crystal & symmetry & theory & total spin moment [μB per formula unit] \\
\hline
NaCl-type HfC & - & r2SCAN+rVV10 & 0.00 \\
Rb₃NiO₂ & P4₂/mnm, tetragonal & r2SCAN-L & 1.00 \\